Computed values

tetragonal SrCuZn$_{6}$ (space group #123)
functional: r²SCAN
real permittivity ε′ at 633 nm: -22
dielectric loss factor ε″ at 633 nm wavelength: 12

monoclinic CsAsSe$_{2}$ (space group #14)
functional: r²SCAN
net magnetic moment μ: 0.00 μB/atom

trigonal K$_{3}$Sc(PO$_{4}$)$_{2}$ (space group #147)
functional: r²SCAN
shear modulus of elasticity: 33.9 GPa
E: 86.8 GPa
transverse contraction ratio: 0.28
ρ: 2.99 g/cm^3
bulk modulus of elasticity: 59.5 GPa
universal elastic anisotropy index: 1.4

MnPd4Pt4 (space group I4/mmm)
functional: r²SCAN
log-log slope of magnetic moment versus volume: 1.28
bulk modulus of elasticity: 205 GPa

monoclinic CsPa$_{3}$O$_{2}$N$_{4}$ (space group #11)
functional: HSE06
theoretical smallest valence-to-conduction band separation at the same k-point: 2.70 eV

orthorhombic CdPb$_{4}$S$_{2}$Se$_{3}$ (space group #44), on the lattice of CdHg4S2Se3
functional: PBEsol
remark: without LO-TO splitting
maximum zone-center phonon frequency (no LO-TO splitting): 278 cm⁻¹

monoclinic Mg$_{2}$CdTeSe$_{2}$ (space group #4)
functional: r2SCAN+D3(BJ)-ATM
volume: 29.0 Å3/atom

cubic VCrMnAl (space group #216)
functional: r²SCAN
electronic DOS at the Fermi energy: 0.10 per eV per atom

orthorhombic Au$_{2}$SiS$_{3}$ (space group #36)
functional: LMBJ
hole conductivity effective mass (directional harmonic mean): 0.778 m₀

AgGaP2S6 (space group C2)
functional: r2SCAN+rVV10
area-normalized exfoliation energy: 16.8 meV Å⁻²

SiO$_{2}$(001) [P4$_{1}$2$_{1}$2]/MgGeP$_{2}$(100) junction
functional: r2SCAN+rVV10
minimum interfacial distance: 1.61 Å
interfacial dipole: 2.54 eV

hexagonal Ni$_{3}$PtCu$_{3}$ (space group #176)
functional: r²SCAN
shortest Cu–Cu distance: 2.48 Å
shortest Ni–Ni distance: 2.48 Å
nearest-neighbour Ni–Pt distance: 2.55 Å